AlCd$_2$AgO$_4$(110) surface in I-42m (O-terminated, with 2 Cd beneath and, on the other side, AgAlO$_2$-terminated, with O beneath) was studied in r²SCAN, where its mean surface energy equals 1.17 J/m² and its mean tensile surface stress averaged over directions equals -0.1 N/m. TiGeSi(001) surface in Fdd2 (terminated by half a layer of Si, with Ti beneath and, on the other side, terminated by half a layer of Si, with Ge beneath) was studied in r²SCAN, where its mean surface energy equals 1.71 J/m² and its mean tensile surface stress averaged over directions equals 0.5 N/m. Within r²SCAN, a Rh2Si2Tb(001) slab in I4/mmm (Tb termination above Si and, on the other side, Si termination above 2 Rh) is found to have a mean surface energy of 1.68 J/m² and a mean tensile surface stress averaged over directions of 0.0 N/m. Within r²SCAN, CaSi$_3$(001) surface in I4/mmm (terminated by 2 Ca, with Ca beneath and, on the other side, Ca-terminated, with 4 Si beneath) is found to have a mean surface energy of 0.91 J/m² and a mean tensile surface stress averaged over directions of 0.9 N/m.